{"formula": "LiTaO3", "sg": "Cmcm", "xc": "AM05", "unit-cell volume (Z = 4) [Å³]": 282.9}
{"formula": "Hf2NbC3", "sg": "C2/m", "xc": "MACE-MPA-0 (machine-learned potential)", "unit-cell volume [Å³]": 145.7, "number of atoms in the cell": 12}